Computed values

rhombohedral TlBiTe₂ (thallium bismuth ditelluride) (space group R3̄m, rhombohedral), F replacing Te, optimal growth conditions for forming the defect by r2SCAN+rVV10 with HSE06 band edges (remark: further charges may be stable) → ΔE_f(q = +1) with the Fermi energy at the VBM 0.51 eV, ΔE_f(q = -1) with the Fermi energy at the VBM 1.69 eV, ΔE_f(q = -2) with the Fermi energy at the VBM 2.67 eV, ΔE_f(q = -3) with the Fermi energy at the VBM 2.81 eV